Calculated properties

With r2SCAN with spin–orbit coupling, we obtain for Co2Nb2Mg [#127] an orbital moments (spins along c, Co) of 0.048 μB, an orbital moments (spins along a, Nb) of 0.001 μB and an orbital moments (spins along a, Co) of 0.041 μB.

With DFT (r2SCAN), we obtain for β-SnLi [#141] a permittivity at 633 nm (ε1) of -5.0 and a permittivity at 633 nm (ε2) of 28.

With DFT (r2SCAN), we obtain for O-vacancy-assisted migration of O-site N in monoclinic hafnium dioxide (charge state -1) (remark: this method missed its lab check) a migration barrier (along [0 1 0]) of 3.24 eV.

Calculations on PbPtS [#29] with DFT (PBEsol) yield a bulk modulus of 118 GPa.

Calculations on Pt2IrRh4Fe [#10] with DFT (r2SCAN) yield a field gradient Vzz (Fe) of -1.72 ×10²¹ V/m².

With hybrid DFT (HSE06), we obtain for C14H10O2 [P-1] a calculated band gap of 2.83 eV.

Calculations on BiHo2Tl3Te6 [#12] with hybrid DFT (HSE06) (remark: 4f levels left out) yield a calculated band gap of 0.76 eV.

With PET-OMAD-S+D3(BJ) (machine-learned potential), we obtain for Sn3S5Se [#157] (-0.75% biaxial strain in the (0001) plane) a lowest optical phonon at the zone centre (negative if imaginary) of 59.86 cm⁻¹.